In$_{4}$ZrS$_{8}$ (indium zirconium sulfide) (space group No. 160) by r2SCAN+rVV10 -> conventional cell volume (hexagonal axes, 39 atoms) 911.4 Å³, volume per atom 23.37 Å³
Cs$_{3}$TeH (space group No. 221) by r2SCAN -> conventional cell volume 206.3 Å³, number of atoms in the cell 5, volume per atom 41.27 Å³
osmium dioxide (space group No. 136) by PW91 -> conventional cell volume (Z = 2) 65.42 Å³
Zr3Ru (space group Cmcm) by r2SCAN -> conventional cell volume (16 atoms) 335.7 Å³
Cs2KLaCl6 (space group Fm-3m) by PET-OMat-S (machine-learned potential) -> conventional cell volume 1566 Å³, number of atoms in the cell 40, volume per atom 39.16 Å³
ordered PbSe$_{0.5}$Te$_{0.5}$ (space group No. 166) by PBEsol -> conventional cell volume (hexagonal axes, 12 atoms) 367.8 Å³
TaNiB (tantalum nickel boride) (space group No. 63) by PBE -> conventional cell volume (Z = 4) 134.4 Å³
ordered ZnS$_{0.25}$Se$_{0.75}$ (space group No. 8) by PBEsol -> conventional cell volume (16 atoms) 344.4 Å³
vanadium(III) fluoride (space group No. 167) by r2SCAN+U -> conventional cell volume (hexagonal axes) 301.7 Å³, number of formula units Z 6, volume per atom 12.57 Å³
ordered In$_{2.5}$Ga$_{0.5}$S$_{4}$ (space group No. 82) by r2SCAN -> conventional cell volume (28 atoms) 655.2 Å³, volume per atom 23.40 Å³
intermetallic SrLaPt (space group No. 123) by r2SCAN -> conventional cell volume 107.1 Å³, number of atoms in the cell 3
zirconium tungstate (space group No. 2) by r2SCAN+rVV10 -> conventional cell volume (Z = 2) 279.0 Å³
W$_{3}$SeO$_{12}$ (space group No. 75) by PET-OMat-S (machine-learned potential) -> conventional cell volume (16 atoms) 210.2 Å³, volume per atom 13.14 Å³
V$_{2}$CN (space group No. 194) by r2SCAN -> conventional cell volume 69.68 Å³, number of formula units Z 2, volume per atom 8.710 Å³
Cs$_{2}$Na$_{3}$AgF$_{6}$ (cesium sodium silver fluoride) (space group No. 5) by PBEsol -> conventional cell volume (24 atoms) 423.3 Å³
TaMo4 (space group I4/mmm) by PET-OMAD-S (machine-learned potential) -> conventional cell volume (Z = 2) 157.4 Å³
Sr$_{2}$Y$_{2}$O$_{5}$ (strontium yttrium oxide) (space group No. 12) by r2SCAN -> conventional cell volume (Z = 2) 288.9 Å³
Mg$_{3}$BeSe$_{2}$Te$_{2}$ (space group No. 25) by SevenNet-l3i5 (machine-learned potential) -> conventional cell volume 222.2 Å³, number of formula units Z 1
cupric oxide (space group No. 129) by LDA -> conventional cell volume (4 atoms) 41.99 Å³, volume per atom 10.50 Å³
ScAu (space group Pm-3m) by rev-vdW-DF2 -> conventional cell volume 38.52 Å³, number of formula units Z 1, volume per atom 19.26 Å³
Ca$_{4}$N$_{2}$HBr (space group No. 166) by PBEsol -> conventional cell volume (hexagonal axes) 425.3 Å³, number of atoms in the cell 24, volume per atom 17.72 Å³
GdYBi (space group I4/mmm) by SevenNet-0 (machine-learned potential) -> conventional cell volume (Z = 4) 363.4 Å³, volume per atom 30.29 Å³
MgYLaTeSe$_{3}$ (space group No. 62) by r2SCAN -> conventional cell volume (Z = 4) 891.0 Å³
SbSeBr (space group Pnma) by r2SCAN+D4 -> conventional cell volume 352.2 Å³, number of atoms in the cell 12